Ca2FeTaO6 [P21/m] by r2SCAN+U → abs(m_spin) on Fe (SOC) 3.97 μ_B
K3USb3Se8 [R-3m] by r2SCAN+rVV10 → abs(m_spin) on U (SOC) 1.83 μ_B
TlCuMnBr6 [P312] by r2SCAN+U+rVV10 → abs(m_spin) on Cu (SOC) 0.19 μ_B, abs(m_spin) on Mn (SOC) 4.51 μ_B, net spin moment with SOC 5.09 μB per formula unit
K3PaU2O9 [P-3m1] by r2SCAN → abs(m_spin) on U (SOC) 0.85 μ_B
CsW2O6 [Fd-3m] by r2SCAN → abs(m_spin) on W (SOC) 0.20 μ_B, net spin moment with SOC 0.87 μB per formula unit
CoAu2Zn8 [Immm] by r2SCAN → abs(m_spin) on Co (SOC) 1.48 μ_B
Li2Al2CrSbO8 [Cm] by r2SCAN+U → abs(m_spin) on Cr (SOC) 2.37 μ_B
TlGaUCl6 [P-31c] by r2SCAN+U → abs(m_spin) on U (SOC) 1.78 μ_B, net spin moment with SOC 1.90 μB per formula unit
Pb2HgNpO6 [R3] by r2SCAN → abs(m_spin) on Np (SOC) 0.96 μ_B
Zn2PuBr8 [C2/m] by r2SCAN+rVV10 → abs(m_spin) on Pu (SOC) 3.89 μ_B
W3MnIr4 [I4/mmm] by r2SCAN → abs(m_spin) on Mn (SOC) 3.22 μ_B